{"formula": "SiGe", "sg": "#51", "xc": "RPA@r²SCAN", "total energy with respect to the P4322-ordered phase [meV/atom]": 0.283}